Calculated properties

| formula | symmetry | theory | remark | result |
|---|---|---|---|---|
| rhombohedral Bi1 Cr2 O6 P1 | R3, no. 146 | r²SCAN | not the ground state | total spin moment per formula unit 6.0 μB |
| rhombohedral Bi1 Se1 | R3m, no. 160 | LDA | - | total spin moment 0.00 μB/formula unit |
| TiNiAs | Pnma | GGA-PBE | - | total magnetic moment per formula unit 0.00 μB |
| cubic Ca1 Na2 O4 Si1 | P2<sub>1</sub>3, no. 198 | r²SCAN | - | magnetic moment per formula unit 0.00 μB |
| Cs3Ta2As4O12Cl | P21/m | r2SCAN0 | - | net magnetic moment per formula unit 0.00 μB |
| La2O2(OH)F | P1 | r2SCAN+rVV10 | - | net magnetic moment 0.00 μB per formula unit |
| Sc3PbC | Pm-3m | r²SCAN | - | net moment per formula unit 0.00 μB |
| Ba3MnN4 | Pbca | r²SCAN | - | magnetic moment per formula unit 1.00 μB |
| cubic Ga1 In1 Li2 | F-43m, no. 216 | GGA-PBE | - | total spin moment 0.00 μB/formula unit |
| tetragonal Au2 Ir4 Na1 Sc5 | P4/mmm, no. 123 | r²SCAN | - | net moment per formula unit 0.00 μB |
| β-HfB<sub>2</sub>O<sub>5</sub> | - | r²SCAN | - | total magnetic moment 0.00 μB per formula unit |
| orthorhombic Fe3 N2 | Pnma, no. 62 | HSE | - | magnetic moment per formula unit 8.82 μB |
| tetragonal Ga2 Ni5 Tl1 | I4/mmm, no. 139 | r²SCAN | - | magnetic moment per formula unit 0.00 μB |
| monoclinic Cd1 Pb2 S3 | C2/m, no. 12 | r2SCAN+rVV10 | - | net moment 0.00 μB/formula unit |
| cubic Mg1 N8 Sc6 V1 | Fm-3m, no. 225 | r²SCAN | - | magnetic moment per formula unit 1.0 μB |
| cubic C1 Cl6 Mn5 | F-43m, no. 216 | r2SCAN+U | the magnetic order is undecided | net magnetic moment per formula unit 5.00 μB |
| hexagonal Al1 Si1 Sr1 | P-6m2, no. 187 | GGA-PBEsol | - | total magnetic moment per formula unit 0.00 μB |
| orthorhombic Cd1 Mn1 S1 Se1 | Pmm2, no. 25 | HSE | another spin order may be lower | net magnetic moment 5.0 μB/formula unit |
| cubic F3 Sn1 | Fm-3m, no. 225 | GGA-PBE | - | net moment per formula unit 0.00 μB |
| KFePdF6 | I4/mmm | r2SCAN+U | - | net magnetic moment per formula unit 0.00 μB |
| NaCl-type SnAs | - | GGA-PBE | - | total magnetic moment per formula unit 0.00 μB |
| monoclinic Al2 Ba6 Ga10 O25 | C2, no. 5 | r²SCAN | - | total magnetic moment 0.00 μB/formula unit |
| orthorhombic Al1 La3 O6 | Cmc2<sub>1</sub>, no. 36 | HSE | - | total magnetic moment 0.00 μB per formula unit |
| orthorhombic H2 Sn1 Sr3 | Cmcm, no. 63 | r²SCAN | - | magnetic moment per formula unit 0.00 μB |